## Al3As3In2P2 in #160, +1% biaxial strain in the (0001) plane
GFN1-xTB (tight binding) results
strain energy per atom: 1.684 meV atom⁻¹
avg. in-plane stress (+ = tension): 1.172 GPa